Cs2Y2NpSe6 [C2/m], Np-237 Moessbauer spectrometry by r2SCAN+rVV10 -> isomeric shift of Np referred to NpAl2 -1 mm/s
Ba2MgNpO6 [Fm-3m], Np-237 Moessbauer spectrometry by r2SCAN -> isomeric shift of Np referred to NpAl2 -64 mm/s
La2NpTaN6 [P21/c], Np-237 Moessbauer spectrometry by r2SCAN -> isomeric shift of Np referred to NpAl2 -74 mm/s